Task: estimate the BEEF-vdW result for MoPtS₂Se₂ (P6̄m2) (remark: doubtful: it relaxed to a cell whose proportions differ from the given one's by over 8%).
Answer: cell volume (6 atoms) 133.0 Å³

Task: estimate the r2SCAN result for Sc2O2Se (P63/mmc).
Answer: cell volume (10 atoms) 143.0 Å³

Q: What does PET-OMat-S (machine-learned potential) give for HfO₆Ti₂ (C2)?
A: The cell volume is 386.1 Å³ and the number of formula units Z is 2.

Task: estimate the r2SCAN result for CIrV₂ (R3̄m).
Answer: cell volume (hexagonal axes) 136.9 Å³ and number of atoms in the cell 12

Task: estimate the r2SCAN+rVV10 result for Se₇TeW₄ (Cm).
Answer: cell volume (24 atoms) 511.8 Å³

Q: What does PET-OMat-S (machine-learned potential) give for AlGaSb₂ (P4̄m2)?
A: The cell volume is 120.5 Å³ and the number of formula units Z is 1.

Task: estimate the HSE06+D3 result for WO2Br2 (Cc).
Answer: cell volume 436.2 Å³ and number of atoms in the cell 20

Q: What does Stillinger-Weber (force field) give for Hg₄SeTe₃ (R3m)?
A: The cell volume (hexagonal axes, 24 atoms) is 773.9 Å³ and the volume per atom is 32.24 Å³.

Q: What does HSE06 give for In3TaO7 (C2221)?
A: The cell volume is 548.2 Å³ and the number of formula units Z is 4.

Q: What does PBE give for Mg₃O₄Zn (Amm2)?
A: The cell volume is 204.2 Å³ and the number of atoms in the cell is 16.

Q: What does LDA give for ScYN2 (C2/m)?
A: The cell volume (24 atoms) is 298.1 Å³.

Task: estimate the r2SCAN+rVV10 result for Co2TiTa2Te4 (P-3m1).
Answer: cell volume 216.1 Å³ and number of formula units Z 1

Q: What does PBEsol give for Cu₂IrMg₄ (R3̄m)?
A: The cell volume (hexagonal axes) is 349.0 Å³ and the number of formula units Z is 3.

Task: estimate the r2SCAN+U result for Na3Fe2O5 (P-1).
Answer: cell volume 220.2 Å³, number of formula units Z 2 and volume per atom 11.01 Å³

Q: What does r2SCAN0 give for Cd₂O₅Zn₃ (Cm)?
A: The cell volume is 263.2 Å³ and the number of atoms in the cell is 20.

Task: estimate the PBEsol result for Au₂Pd₆Re (C2/m).
Answer: cell volume (18 atoms) 269.0 Å³

Task: estimate the PBE result for GeSiO4 (P21).
Answer: cell volume (12 atoms) 185.6 Å³

Q: What does optPBE-vdW give for nickel(II) selenate (Cmcm) (remark: not the ground state)?
A: The cell volume (Z = 4) is 287.9 Å³ and the volume per atom is 12.00 Å³.

Q: What does optPBE-vdW give for Ca2LaPt2PdGa3 (Amm2) (remark: doubtful: it relaxed to a cell whose proportions differ from the given one's by over 8%)?
A: The cell volume (Z = 2) is 382.1 Å³ and the volume per atom is 21.23 Å³.

Q: What does AM05 give for CuFeSe2 (P-42m)?
A: The cell volume is 160.4 Å³ and the number of formula units Z is 2.

Q: What does SevenNet-0 (machine-learned potential) give for AlCo₂Mo (P4/mmm)?
A: The cell volume is 49.15 Å³ and the number of atoms in the cell is 4.

Q: What does r2SCAN give for B₂FeNi (Pmc2₁)?
A: The cell volume (Z = 2) is 63.84 Å³.

Q: What does r2SCAN give for Al₂STe₂ (P1)?
A: The cell volume (Z = 2) is 285.5 Å³.

Q: What does MACE-MPA-0 (machine-learned potential) give for BaPbZr2O6 (P4/mmm)?
A: The cell volume is 151.7 Å³, the number of formula units Z is 1 and the volume per atom is 15.17 Å³.

Task: estimate the SevenNet-l3i5 (machine-learned potential) result for CCrV (P3̄1m).
Answer: cell volume 188.3 Å³, number of formula units Z 6 and volume per atom 10.46 Å³

Task: estimate the PET-MAD-S 1.6 (machine-learned potential) result for HgMgTe₂ (Imma).
Answer: cell volume (32 atoms) 886.5 Å³ and volume per atom 27.70 Å³

Task: estimate the rigid-ion Morse (force field) result for BaMgO₈Sn₂Sr₂ (P3̄m1).
Answer: cell volume (14 atoms) 222.8 Å³

Q: What does MACE-MPA-0+D3(BJ) (machine-learned potential) give for BaSc₂SrTe₆ (Cm) (remark: doubtful: it relaxed to a cell whose proportions differ from the given one's by over 8%)?
A: The cell volume is 694.3 Å³, the number of formula units Z is 2 and the volume per atom is 34.71 Å³.

Task: estimate the r2SCAN result for Cu₄F₁₂Rb₃ (I4mm).
Answer: cell volume 521.4 Å³ and number of formula units Z 2

Q: What does r2SCAN+U give for MnNbO₈Sn₂ (Cmmm)?
A: The cell volume (24 atoms) is 278.2 Å³ and the volume per atom is 11.59 Å³.

Task: estimate the LDA result for GeTe₃ (P4/mmm).
Answer: cell volume (Z = 1) 112.4 Å³ and volume per atom 28.10 Å³

Q: What does HSE06 give for Ir₂LaSn₂ (I4/mmm)?
A: The cell volume is 218.3 Å³, the number of formula units Z is 2 and the volume per atom is 21.83 Å³.